Computed values

L12 TiRh3 / PET-MAD-S 1.6 (machine-learned potential) / unit cell volume (4 atoms) 56.02 Å³
Nb4GePN2 (P-6m2) / PBEsol / unit cell volume 107.8 Å³ / number of formula units Z 1 / volume per atom 13.48 Å³
Ga4NPAs2 (Amm2, No. 38) / PBEsol / unit cell volume 302.0 Å³ / number of atoms in the cell 16
IrBi2 (C2/m, No. 12) / PBEsol / unit-cell volume 302.3 Å³ / number of atoms in the cell 12
K2IF2 (I4/mmm) / r2SCAN+rVV10 / cell volume (Z = 4) 468.0 Å³
MgIn2Se4 (P21/m) / HSE06+D3 / volume of the unit cell (14 atoms) 369.0 Å³
Sc2GaAlO6 (R3m) / HSE06+D3 / conventional cell volume (hexagonal axes) 313.8 Å³ / number of atoms in the cell 30 / volume per atom 10.46 Å³
WPb2 (P6222, No. 180) / PBEsol / unit cell volume 194.9 Å³ / number of formula units Z 3 / volume per atom 21.65 Å³
WVS2Se2 (P-6m2, No. 187) / r2SCAN+D3(BJ) / unit cell volume (6 atoms) 113.7 Å³ / volume per atom 18.96 Å³
EuSb2O4I (P4/mmm, No. 123) / r²SCAN / unit cell volume 143.6 Å³ / number of atoms in the cell 8
Tl2MgSnS4 (I-42m, No. 121) / r²SCAN / unit cell volume 410.9 Å³ / number of formula units Z 2
Ga3AlSb2As2 (Fmm2, No. 42) / LDA / cell volume 801.0 Å³ / number of formula units Z 4
Nb6C5N (P-31m, No. 162) / PBEsol / cell volume 130.4 Å³ / number of atoms in the cell 12 / volume per atom 10.87 Å³
EuPbTe2 (R-3m) / PBE / unit-cell volume (hexagonal axes) 427.5 Å³ / number of atoms in the cell 12
ScGaAl2SiO8 (Cm, No. 8) / SevenNet-0 (machine-learned potential) / cell volume V 276.0 Å³ / number of formula units Z 2
half-Heusler ErNiBi (F-43m) / PBEsol+U / cell volume V (12 atoms) 256.2 Å³
Y7LuC3N (R3m, No. 160) / r²SCAN / unit cell volume (hexagonal axes) 798.7 Å³ / number of formula units Z 3 / volume per atom 22.19 Å³
AgCuHgGeSe4 (Ama2, No. 40) / r²SCAN / unit cell volume 804.7 Å³ / number of formula units Z 4
La2MgGeO6 (P21/c, No. 14) / HSE06 / cell volume (Z = 2) 234.4 Å³
MgZnO2 (P-6m2) / PBEsol / unit cell volume 44.69 Å³ / number of formula units Z 1 / volume per atom 11.17 Å³
CO2 (P6222, No. 180) / HSE06 / volume of the unit cell 71.40 Å³ / number of formula units Z 3
CoNi3B2 (Fmm2, No. 42) / PBEsol / conventional cell volume 202.7 Å³ / number of formula units Z 4
BaMgZnGa2 (F222, No. 22) / PBEsol+D3(BJ) / conventional cell volume 438.6 Å³ / number of atoms in the cell 20
BaPb3 (R-3m, No. 166) / PBEsol / volume of the conventional unit cell (hexagonal axes) 1168 Å³ / number of atoms in the cell 36
In3GaP4 (I-43m) / LDA / unit cell volume (16 atoms) 301.6 Å³
Ni3OF5 (P1, No. 1) / r2SCAN+U / conventional cell volume (Z = 2) 198.2 Å³
CdAl2GeSbAs3 (Cm, No. 8) / r²SCAN / unit cell volume 407.4 Å³ / number of formula units Z 2 / volume per atom 25.46 Å³
LiNpZrSe4 (Imma, No. 74) / r2SCAN+rVV10 / unit-cell volume (28 atoms) 750.4 Å³ / volume per atom 26.80 Å³
HgPbSSe (P63mc, No. 186) / LDA / cell volume (Z = 2) 242.7 Å³ / volume per atom 30.34 Å³
InGaAl2S6 (R3, No. 146) / PBEsol / unit cell volume (hexagonal axes, 30 atoms) 553.6 Å³
NaCaMnV2(PO4)3 (C2/c, No. 15) / r2SCAN+U / conventional cell volume (80 atoms) 913.6 Å³
LuCoPO (P4/nmm, No. 129) / r2SCAN+rVV10 / unit cell volume (Z = 2) 108.7 Å³ / volume per atom 13.59 Å³